Simulation summary

Formula; Symmetry; Functional; Result
Hf₄PdPt₃Ge₄; P-43m, #215; DFT-PBEsol; bulk modulus 160 GPa
Pd₂PtAu; R3m, #160; DFT-r2SCAN; "Drude plasma energy ħΩ_p 5.49 eV; r.m.s. Fermi speed 4.02 ×10⁵ m/s; product of electrical resistivity ρ and carrier mean free path λ 8.25 ×10⁻¹⁶ Ω m²; lowest plasma frequency ωp 3.76 eV; largest principal value of ωp 6.18 eV; figure of merit ρλ along the optimal transport axis 6.54 ×10⁻¹⁶ Ω m²"